Simulation summary

| crystal | theory | remark | result |
|---|---|---|---|
| amorphous Co72P19B9 | r2SCAN meta-GGA | a learned potential made the glass | density 7.86 g/cm³ |
| a-Ge18S56Sb26 | r2SCAN+rVV10 | a learned potential made the glass | density 3.750 g/cm³; Young's modulus 21.2 GPa; mean coordination 2.64; mean bond length 2.413 Å; formation energy -0.206 eV/atom |